## La2RhCd4Ge2 (#139)
r²SCAN results
unit-cell volume: 434.3 Å³
number of formula units Z: 2

## Li2NbSe2 (P-4m2)
GGA-PBEsol results
unit-cell volume (Z = 1): 100.5 Å³

## LaCu3Al2 (#191)
GGA-PBEsol results
unit-cell volume (6 atoms): 98.75 Å³

## HfTiSnSe3S3 (#8)
r²SCAN+D3(BJ) results
unit-cell volume (Z = 2): 419.2 Å³

## MnZnPd2 (#47)
PET-OMat-S (machine-learned potential) results
unit-cell volume: 59.08 Å³
number of formula units Z: 1

## LaTaPO (#129)
r²SCAN results
unit-cell volume: 149.9 Å³
number of formula units Z: 2

## FeNi4Pt3 (#71)
r²SCAN results
unit-cell volume (Z = 2): 203.2 Å³

## PrNi6Zn6 (Immm)
GGA-PBE results
unit-cell volume (Z = 2): 361.4 Å³

## CaAuCd3 (#107)
GGA-PBEsol results
unit-cell volume: 232.2 Å³
number of formula units Z: 2

## CoSn2 (I4/mcm)
GGA-PBEsol results
unit-cell volume (Z = 4): 212.8 Å³

## PuHBrCl (#160)
r²SCAN+rVV10 results
unit-cell volume (hexagonal axes): 266.0 Å³
number of atoms in the cell: 12

## wurtzite InN (P63mc)
PW91 results
unit-cell volume: 63.81 Å³
number of formula units Z: 2
volume per atom: 15.95 Å³

## KScSe2 (#127)
SevenNet-0 (machine-learned potential) results
unit-cell volume: 237.4 Å³
number of atoms in the cell: 8
volume per atom: 29.67 Å³

## B2 MgY
PET-OMat-S (machine-learned potential) results
unit-cell volume: 54.76 Å³
number of atoms in the cell: 2
volume per atom: 27.38 Å³

## Cs2CrO4 (Pnma)
r²SCAN+U results
unit-cell volume: 596.7 Å³
number of atoms in the cell: 28

## Cu6TiMoSe8 (#111)
r²SCANh results
unit-cell volume: 352.2 Å³
number of atoms in the cell: 16

## Cs2SiP2 (#72)
r²SCAN results
unit-cell volume: 668.6 Å³
number of formula units Z: 4

## Sr3Al11 (#71)
r²SCAN results
unit-cell volume (28 atoms): 609.6 Å³

## vanadium monoboride (#62)
SCAN+rVV10 results
remark: doubtful: the cell isn't fully relaxed
unit-cell volume (8 atoms): 71.60 Å³
volume per atom: 8.950 Å³

## NbCo2 (#141)
MACE-MPA-0 (machine-learned potential) results
unit-cell volume (Z = 4): 153.1 Å³

## NaIn3 (#139)
r²SCAN results
unit-cell volume: 201.7 Å³
number of formula units Z: 2

## MgCdZnO3 (#160)
HSE results
unit-cell volume (hexagonal axes, 18 atoms): 239.1 Å³

## HfPdAu6 (C2)
MACE-MPA-0 (machine-learned potential) results
unit-cell volume (48 atoms): 855.8 Å³

## WVO3F2 (Cmcm)
PBE+U results
unit-cell volume: 387.0 Å³
number of atoms in the cell: 28

## MoNiP2 (#62)
r²SCAN results
unit-cell volume (Z = 4): 208.6 Å³

## Li2CaPH (#123)
r²SCAN results
unit-cell volume (5 atoms): 75.65 Å³

## LaW4O12 (#229)
r²SCAN+U results
unit-cell volume (34 atoms): 459.0 Å³

## Pb3C2Ge (#8)
BEEF-vdW results
unit-cell volume (12 atoms): 289.4 Å³

## ZnSc4Se2S (#10)
r²SCAN results
unit-cell volume (Z = 1): 157.9 Å³

## MoZnSb (#107)
GGA-PBEsol results
unit-cell volume: 100.5 Å³
number of atoms in the cell: 6

## hexagonal niobium diboride
SevenNet-0 (machine-learned potential) results
unit-cell volume (3 atoms): 28.07 Å³

## CaO3 (#41)
GGA-PBEsol results
unit-cell volume (16 atoms): 191.5 Å³